Calculated properties

LiSb3O4Cl2 in Amm2, #38 by SevenNet-l3i5+D3(BJ) (machine-learned potential) -> cell volume V 322.8 Å³, number of atoms in the cell 20
SrMnF5 in C2/c by r2SCAN+U -> cell volume V 450.2 Å³, number of formula units Z 4
Nb3Fe2CoC in Fd-3m, #227 by r2SCAN meta-GGA -> cell volume V 1521 Å³, number of atoms in the cell 112, volume per atom 13.58 Å³
Mo10CuNiAl4 in I-42m, #121 by SevenNet-0 (machine-learned potential) -> cell volume V (Z = 2) 482.9 Å³, volume per atom 15.09 Å³
Ga2Al2AsP3 in P3m1, #156 by r2SCAN+SOC -> cell volume V (8 atoms) 168.1 Å³, volume per atom 21.01 Å³
BaScCuTe3 in Cmcm, #63 by r2SCAN meta-GGA -> cell volume V 710.2 Å³, number of formula units Z 4
BSe in R-3m, #166 by r2SCAN+rVV10 -> cell volume V (hexagonal axes, 12 atoms) 194.9 Å³
YNi4Pt in Cmmm by r2SCAN meta-GGA -> cell volume V 169.8 Å³, number of atoms in the cell 12
Y4Ir3Cu in P4/mmm, #123 by r2SCAN meta-GGA -> cell volume V 161.1 Å³, number of atoms in the cell 8, volume per atom 20.14 Å³
MgZnGeSiP4 in I-4, #82 by SevenNet-l3i5 (machine-learned potential) -> cell volume V 335.7 Å³, number of formula units Z 2
rutile GeO2 in P42/mnm, #136 by DFT (PBE) -> cell volume V (6 atoms) 57.82 Å³
InGaS3 in R3c by DFT (PBE) -> cell volume V (hexagonal axes) 623.6 Å³, number of formula units Z 6
Sr3PbSeS3 in P4/nmm, #129 by r2SCAN+rVV10 -> cell volume V 443.7 Å³, number of atoms in the cell 16
NbMnN in I41md by PET-OMat-S (machine-learned potential) (remark: doubtful: it relaxed to a cell whose proportions differ from the given one's by over 8%) -> cell volume V 150.9 Å³, number of atoms in the cell 12
LiAgSc2Se4 in I-4, #82 by PET-OMAD-S (machine-learned potential) -> cell volume V (16 atoms) 417.9 Å³
C15 ZrMo2 in Fd-3m, #227 by DFT (PBEsol) -> cell volume V 427.5 Å³, number of formula units Z 8
Ag2MoO4 in Fd-3m, #227 by r2SCAN meta-GGA -> cell volume V (56 atoms) 804.7 Å³, volume per atom 14.37 Å³
TiNb2Al9 in C2/m, #12 by DFT (PBEsol) -> cell volume V (Z = 2) 376.7 Å³
SnSi2 in P3m1, #156 by DFT (PBE) -> cell volume V 302.3 Å³, number of atoms in the cell 12
B2 ScRh by MS2 -> cell volume V (2 atoms) 32.96 Å³
NaLi2Au2 in P4/mbm, #127 by DFT-LDA -> cell volume V 160.5 Å³, number of atoms in the cell 10
La2Rh2Sb in Immm, #71 by r2SCAN meta-GGA -> cell volume V 232.9 Å³, number of atoms in the cell 10
BaGa3SbO5 in Pm, #6 by r2SCAN meta-GGA -> cell volume V (40 atoms) 676.8 Å³, volume per atom 16.92 Å³
MgY2ScN in P4/mmm by vdW-DF2 -> cell volume V 111.7 Å³, number of atoms in the cell 5
MoRu5 in P-62m, #189 by PET-OMAD-S (machine-learned potential) -> cell volume V (Z = 1) 81.69 Å³
RaSi6ON8 in Imm2 by r2SCAN meta-GGA -> cell volume V 384.6 Å³, number of atoms in the cell 32
Pb2BiTaO6 in Fm-3m, #225 by r2SCAN meta-GGA -> cell volume V 616.8 Å³, number of formula units Z 4
TaSi7C8 in R3m, #160 by PET-OMat-S (machine-learned potential) -> cell volume V (hexagonal axes) 525.8 Å³, number of atoms in the cell 48
Heusler NbRu2Ga in Fm-3m by HISS -> cell volume V (16 atoms) 228.3 Å³
MgZnO2 in R-3m, #166 by vdW-DF-cx -> cell volume V (hexagonal axes) 116.8 Å³, number of formula units Z 3
Ta2S5 in Cmmm, #65 by DFT (PBEsol) -> cell volume V 333.5 Å³, number of formula units Z 2
CaIrO3-type MgSiO3 by CHGNet 0.3.0 (machine-learned potential) -> cell volume V 166.7 Å³, number of atoms in the cell 20, volume per atom 8.335 Å³